Crystal	Space group	Case	Theory	Frequency at 50% cumulative lattice thermal conductivity for 100 nm grains [1/cm]	Frequency at 90% cumulative lattice thermal conductivity for 100 nm grains [1/cm]
Mn2CdO4	I41/amd	at 300 K	r²SCAN+U	95	333